Within r2SCAN, InNiPtSc in F-43m, cubic is found to have a minimum nickel–indium bond distance d_min of 2.77 Å, a minimum scandium–nickel bond distance d_min of 2.77 Å and a minimum scandium–platinum bond distance d_min of 2.77 Å.

Within r2SCAN+rVV10, monolayer arsenene on Al(100) is found to have a work per unit area to rigidly separate the interface of 0.444 J/m², an equilibrium interlayer distance deq of 2.624 Å, a contact work function of 4.467 eV and a vacuum level with the sheet relative to that without it of -0.026 eV.

BaAu6Sb4 in P-6 was studied in r2SCAN, where its partial DOS of Ba 5d states at EF per eV and Ba atom equals 0.28, its partial DOS of Au 5d states at EF per eV and Au atom equals 0.11, its partial DOS of Sb 5s states at EF per eV and Sb atom equals 0.039 and its partial DOS of Sb 5p states at EF per eV and Sb atom equals 0.55.

O8PmSe2Tl in C2/m, monoclinic was studied in HSE06 (remark: 4f levels left out), where its theoretical band gap equals 5.43 eV.

Within r2SCAN + spin-orbit coupling, Ca2Mn(BO3)2 in C2/m is found to have an anisotropy constant K of 0.0076 MJ/m³.

In0.625Al0.375As0.4375P0.5625/In0.875Ga0.125P on InP(001) was studied in HSE06 + spin-orbit coupling, where its CBO (In0.875Ga0.125P relative to In0.625Al0.375As0.4375P0.5625) equals -0.277 eV, its VBO (In0.625Al0.375As0.4375P0.5625 relative to In0.875Ga0.125P) equals 0.035 eV, its theoretical Eg(In0.625Al0.375As0.4375P0.5625) equals 1.587 eV and its theoretical Eg(In0.875Ga0.125P) equals 1.345 eV.

Within r2SCAN+U, F2O4V3 in Pc, monoclinic is found to have a CBM effective mass of 2.60 m_0.

Within r2SCAN, V2CSb in R-3m is found to have a V-projected spin moment magnitude from a calculation with spin-orbit coupling of 0.68 μ_B.

Within r2SCAN+rVV10, BaPSn in P4/nmm, tetragonal is found to have an E_form of -0.88 eV atom⁻¹.

Ag3F6Y in R-3c, rhombohedral was studied in r2SCAN, where its CBM effective mass equals 0.71 m_0.

Within r2SCAN+rVV10 with HSE06 band edges, the point defect F_Te in BiSbTe3 in P2/m, monoclinic (site 1e at 0.5 0.5 0) is found to have a (+/-) charge transition level above the VBM of 0.44 eV and a (+/-) charge transition level below the CBM of 0.20 eV.

Ga4Pd2Sc3 in P-6, hexagonal was studied in LAK, where its near-Fermi-level density of states (DOS, window half-width ≈ 0.2 eV) equals 0.328 states/eV per atom.

Within r2SCAN, Ca3PdSi3 in Cmcm, orthorhombic is found to have an imaginary dielectric function ε2 (interband only) at 0.5 eV of 5.2, an imaginary dielectric function ε2 (interband only) at 0.75 eV of 14, an imaginary dielectric function ε2 (interband only) at 1 eV of 26, an imaginary dielectric function ε2 (interband only) at 1.25 eV of 24, an imaginary dielectric function ε2 (interband only) at 1.5 eV of 26 and an imaginary dielectric function ε2 (interband only) at 2 eV of 15.

SeTe in Pmmn, orthorhombic was studied in HSE06, where its theoretical energy gap including spin-orbit interaction equals 0.00 eV. When Se0.5Te0.5 (alloy, P3121) is measured, the optical gap is 0.75 eV (approximate, nominal composition, optical absorption).

CdHg2S3 in Cc, monoclinic was studied in G0W0 with spin-orbit coupling, where its theoretical band gap equals 0.80 eV.

Co3La4O12Ru in P-1, triclinic was studied in r2SCAN+U, where its linear pressure coefficient of Eg equals -22.7 meV/GPa, its theoretical ∂Eg/∂(ln V) equals 3.46 eV, its theoretical V(∂Eg^dir/∂V) equals 2.80 eV, its logarithmic derivative of the magnetic moment with respect to volume equals 0.40 and its bulk modulus B equals 152 GPa.

Within r2SCAN, Ca4Pd4Sn3 in C2/c, monoclinic is found to have a minimum palladium–tin bond distance d_min of 2.63 Å and a minimum calcium–palladium bond distance d_min of 2.96 Å.

Within r2SCAN, CsCuF8H2 in C2/m, monoclinic is found to have a minimum hydrogen–fluorine bond distance d_min of 0.96 Å, a minimum copper–fluorine bond distance d_min of 1.76 Å and a minimum cesium–fluorine bond distance d_min of 3.09 Å.

Within r2SCAN, S5Sc6Zn in C2/m, monoclinic is found to have a 400–700 nm absorption cross section per volume of a sphere in water in the small-particle limit of 35 μm²/μm³ and a 700–1350 nm absorption cross section per volume of a sphere in water in the small-particle limit of 6.6 μm²/μm³.

Mn4MoTa5 in P4/mmm, tetragonal was studied in r2SCAN, where its intraband plasma frequency equals 4.29 eV, its root-mean-square Fermi velocity equals 4.19 ×10⁵ m/s, its ρλ equals 14.1 ×10⁻¹⁶ Ω m², its minimum unscreened plasma frequency equals 3.52 eV, its plasma frequency along the direction where it is highest equals 4.63 eV and its figure of merit ρλ along the optimal transport axis equals 12.0 ×10⁻¹⁶ Ω m².

Within r2SCAN shifted to the HSE06 gap, Cs6Bi4O9 in P-1 is found to have a n∞ of 1.93, a high-frequency dielectric constant ε∞ of 3.71, a real part of the complex refractive index at 589 nm of 1.99, a birefringence in the long-wavelength limit of 0.056, a Δn(589 nm) of 0.067 and a constringence of 18.

Rb2TeS2 in Cmc21 was studied in r2SCAN, where its r²SCAN energy gap without spin-orbit interaction equals 1.41 eV.

B12Zr in Fm-3m, cubic (at 600 K) was studied in r2SCAN, where its third-order force as a percentage of the second-order force for classical thermal displacements equals 20, its percent 4-phonon contribution to τ⁻¹ of heat-carrying phonons equals 10 and its coherences' conductivity κC as a percentage of total lattice thermal conductivity equals 18.

PrOI(001) (P4/nmm) on a FeAs2(101) (Pnnm) substrate was studied in r2SCAN+rVV10 with HSE06 band edges (remark: 4f levels left out), where its VBO (PrOI relative to FeAs2) equals -2.11 eV and its CBO (PrOI relative to FeAs2) equals 0.886 eV.